{"compound": "Ca2Ba2As2O", "space_group": "I4/mmm", "system": "at 300 K", "method": "r2SCAN+rVV10", "κ_lat (a axis) [W/(m·K)]": 4.5, "phonon thermal conductivity along b [W/(m·K)]": 4.5, "lattice thermal conductivity along the c axis [W/(m·K)]": 2.1}
{"compound": "weberite-type TaDy3O7", "space_group": "C2221", "system": "at 300 K", "method": "DFT-r2SCAN", "lattice thermal conductivity [W/(m·K)]": 2.6, "monoisotopic lattice thermal conductivity [W/(m·K)]": 2.6, "κ_ph with boundary scattering for 100 nm grains [W/(m·K)]": 2.0, "lattice contribution to the thermal diffusivity [mm²/s]": 1.0, "volumetric specific heat at constant volume [MJ/(m³ K)]": 2.48, "anharmonic phonon linewidth as a percentage of phonon frequency (weighted by heat capacity)": 3.7}
{"compound": "lead hafnium oxide (PbHfO3)", "space_group": "Pbam", "system": "at 300 K", "method": "DFT-r2SCAN", "lattice thermal conductivity [W/(m·K)]": 1.2, "monoisotopic lattice thermal conductivity [W/(m·K)]": 1.2, "κ_ph with boundary scattering for 100 nm grains [W/(m·K)]": 1.1, "lattice contribution to the thermal diffusivity [mm²/s]": 0.48, "volumetric specific heat at constant volume [MJ/(m³ K)]": 2.47, "anharmonic phonon linewidth as a percentage of phonon frequency (weighted by heat capacity)": 7.8}
{"compound": "lithium hexafluorogermanate (Li2GeF6)", "space_group": "P42/mnm", "system": "at 300 K", "method": "DFT-r2SCAN", "κ_lat (a axis) [W/(m·K)]": 4.0, "phonon thermal conductivity along b [W/(m·K)]": 4.0, "lattice thermal conductivity along the c axis [W/(m·K)]": 2.9}
{"compound": "half-Heusler PtLuSb", "space_group": "F-43m", "system": "at 600 K", "method": "DFT-r2SCAN", "lattice thermal conductivity [W/(m·K)]": 3.7, "monoisotopic lattice thermal conductivity [W/(m·K)]": 3.7, "κ_ph with boundary scattering for 100 nm grains [W/(m·K)]": 2.7, "lattice contribution to the thermal diffusivity [mm²/s]": 2.0, "volumetric specific heat at constant volume [MJ/(m³ K)]": 1.80, "anharmonic phonon linewidth as a percentage of phonon frequency (weighted by heat capacity)": 1.6}
{"compound": "ThNCl", "space_group": "P4/nmm", "system": "at 300 K", "method": "DFT-r2SCAN", "lattice thermal conductivity [W/(m·K)]": 8.0, "monoisotopic lattice thermal conductivity [W/(m·K)]": 8.0, "κ_ph with boundary scattering for 100 nm grains [W/(m·K)]": 6.1, "lattice contribution to the thermal diffusivity [mm²/s]": 4.4, "volumetric specific heat at constant volume [MJ/(m³ K)]": 1.82, "anharmonic phonon linewidth as a percentage of phonon frequency (weighted by heat capacity)": 1.6}
{"compound": "SnTeSe", "space_group": "C2/m", "system": "at 300 K", "method": "r2SCAN+rVV10", "lattice thermal conductivity [W/(m·K)]": 3.2, "monoisotopic lattice thermal conductivity [W/(m·K)]": 3.2, "κ_ph with boundary scattering for 100 nm grains [W/(m·K)]": 2.3, "lattice contribution to the thermal diffusivity [mm²/s]": 2.4, "volumetric specific heat at constant volume [MJ/(m³ K)]": 1.36, "anharmonic phonon linewidth as a percentage of phonon frequency (weighted by heat capacity)": 2.4}
{"compound": "ZnMg2CaF8", "space_group": "Cmmm", "system": "at 600 K", "method": "DFT-r2SCAN", "κ_lat (a axis) [W/(m·K)]": 3.4, "phonon thermal conductivity along b [W/(m·K)]": 2.5, "lattice thermal conductivity along the c axis [W/(m·K)]": 4.0}
{"compound": "NbFeMg2O6", "space_group": "R3", "system": "at 300 K", "method": "r2SCAN+U", "κ_lat (a axis) [W/(m·K)]": 7.7, "phonon thermal conductivity along b [W/(m·K)]": 7.7, "lattice thermal conductivity along the c axis [W/(m·K)]": 7.8}
{"compound": "BaZr4(PO4)6", "space_group": "R-3", "system": "at 300 K", "method": "DFT-r2SCAN", "lattice thermal conductivity [W/(m·K)]": 1.1, "monoisotopic lattice thermal conductivity [W/(m·K)]": 1.1, "κ_ph with boundary scattering for 100 nm grains [W/(m·K)]": 1.1, "lattice contribution to the thermal diffusivity [mm²/s]": 0.62, "volumetric specific heat at constant volume [MJ/(m³ K)]": 1.83}
{"compound": "CrGeNbO6", "space_group": "P42nm", "system": "at 600 K", "method": "r2SCAN+U", "lattice thermal conductivity [W/(m·K)]": 6.5, "monoisotopic lattice thermal conductivity [W/(m·K)]": 6.6, "κ_ph with boundary scattering for 100 nm grains [W/(m·K)]": 5.1, "lattice contribution to the thermal diffusivity [mm²/s]": 1.8, "volumetric specific heat at constant volume [MJ/(m³ K)]": 3.64, "anharmonic phonon linewidth as a percentage of phonon frequency (weighted by heat capacity)": 3.4}
{"compound": "BeZnTe2", "space_group": "Cm", "system": "at 300 K", "method": "r2SCAN+rVV10", "lattice thermal conductivity [W/(m·K)]": 16, "monoisotopic lattice thermal conductivity [W/(m·K)]": 17, "κ_ph with boundary scattering for 100 nm grains [W/(m·K)]": 6.6, "lattice contribution to the thermal diffusivity [mm²/s]": 11, "volumetric specific heat at constant volume [MJ/(m³ K)]": 1.49, "anharmonic phonon linewidth as a percentage of phonon frequency (weighted by heat capacity)": 0.57}